Simulation summary

1. AlAsSeZn [R3m]: r2SCAN+rVV10 conventional cell volume (hexagonal axes) 270.7 Å³, number of formula units Z 3, volume per atom 22.56 Å³